* BaCa2Zn2Ge2 in R-3m: DFT-r2SCAN zz component of the Ba electric-field-gradient tensor in its principal axis system -3.74 ×10²¹ V/m², electric field gradient asymmetry η at the barium nucleus 0.00, abs(C<sub>Q</sub>) for Ba 21.4 MHz, highest zero-field quadrupole resonance frequency of the Ba nuclei 10.7 MHz, zz component of the Ca electric-field-gradient tensor in its principal axis system 1.65 ×10²¹ V/m², electric field gradient asymmetry η at the calcium nucleus 0.00
* wurtsalt ZnZrN<sub>2</sub>, aluminum dopant on a zinc site (Al<sub>Zn</sub>), μ<sub>i</sub> fixed by the host's decomposition phases: r²SCAN with HSE06 band edges energy of defect formation with the Fermi level at the gap centre 0.58 eV
* GaAl2Te3 in C2/m: r²SCAN+rVV10 electron effective mass at 3° from the normal to the ab plane 0.36 mₑ, electron m* (∥ b) 0.46 mₑ, conduction-band effective mass at 3° from the a axis 0.70 mₑ
* KVBrCl<sub>6</sub> in #5: r²SCAN+rVV10 conduction-band effective mass at 11° from the a axis 8.0 mₑ, electron effective mass at 11° from the normal to the ab plane 26 mₑ
* NaBa6Nb(BO3)6 in R-3, (3-2-12) surface: r²SCAN+rVV10 (remark: about 1.8 eV less on a face of like energy) E<sub>vac</sub> − E<sub>VBM</sub> (semilocal DFT) 5.85 eV, CBM depth below vacuum (semi-local functional) 2.56 eV
* Mn<sub>4</sub>Ni<sub>5</sub>Cu<sub>6</sub>Al in #123: DFT-r2SCAN cell volume per atom 11.8 Å^3/atom
* MgAlGe in Pnma: DFT-r2SCAN hyperbolic window width 0.00 eV, mean interband ε″ (800–2500 nm) 49
* scheelite-type strontium tungstate, strontium interstitial (Sr<sub>i</sub>): DD-RSH-CAM (remark: further charges may be stable) ε(+2/+1) − E<sub>v</sub> 5.01 eV, E<sub>c</sub> − ε(+2/+1) 2.91 eV, ε(+1/0) − E<sub>v</sub> 6.17 eV, E<sub>c</sub> − ε(+1/0) 1.76 eV
* CrMn<sub>2</sub>Fe<sub>4</sub> in #1: DFT-r2SCAN DOS at the Fermi level 0.54 per eV per atom
* LaIr<sub>2</sub>Al<sub>3</sub> in #63: DFT-r2SCAN resistivity × MFP, worst axis 21.3 ×10⁻¹⁶ Ω m²
* Ta<sub>3</sub>PoI<sub>7</sub> in #156: r²SCAN+rVV10 energy offset between the first and second valence bands 0.00 eV
* (110)-oriented Nb<sub>6</sub>IrAu surface in #200: DFT-r2SCAN surface energy per unit area 2.77 J/m2
* BaY<sub>2</sub>MgO<sub>5</sub> in #71, electrons in the conduction band: r²SCAN + SOC S at carrier concentration 1e+18 cm⁻³ and T = 300 K -461 uV/K, S at carrier concentration 1e+19 cm⁻³ and T = 300 K -267 uV/K, S at carrier concentration 1e+20 cm⁻³ and T = 300 K -102 uV/K, S at carrier concentration 1e+21 cm⁻³ and T = 300 K -29 uV/K
* Y<sub>2</sub>Be<sub>2</sub>GeO<sub>7</sub> in #113: DFT-r2SCAN highest longitudinal piezoelectric constant e 0.25 C/m2, max. longitudinal piezo coefficient d 1.5 pC/N, maximum shear piezoelectric coefficient d 3.0 pC/N, abs(d<sub>h</sub>) 0.0 pC/N, maximum g<sub>33</sub> over all directions 14.3 mV m/N, max. thickness-mode k² 0.2 %
* Ag6TeSe2 in C2/c: DFT-r2SCAN mean Bader effective charge Q<sub>B</sub> of Ag 0.26 e, mean Bader effective charge Q<sub>B</sub> of Te -0.38 e, mean Bader effective charge Q<sub>B</sub> of Se -0.59 e
* Y<sub>3</sub>FeO<sub>6</sub> in #148: r²SCAN+U magnetization M 0.00 μB per atom